Computed values

HSE06 + SOC run on Bi₂CaO₄ (space group Imma) finished: undoped conductivity over relaxation time (a, 900 K) = 5.9e-05 ×10¹⁸ per Ω m s, undoped conductivity over relaxation time (b, 900 K) = 6.3e-05 ×10¹⁸ per Ω m s, undoped conductivity over relaxation time (c, 900 K) = 3.8e-05 ×10¹⁸ per Ω m s
r²SCAN + SOC run on yttrium mononitride (space group P6₃/mmc) finished: undoped conductivity over relaxation time (600 K) = 0.00011 ×10¹⁸ per Ω m s, undoped conductivity over relaxation time (900 K) = 0.0072 ×10¹⁸ per Ω m s